{"compound": "Mg₅ZnS₂Se₂Te₂", "space_group": "No. 1", "method": "GGA-PBEsol", "cell volume V [Å³]": 315.0, "number of atoms in the cell": 12, "volume per atom [Å³]": 26.25}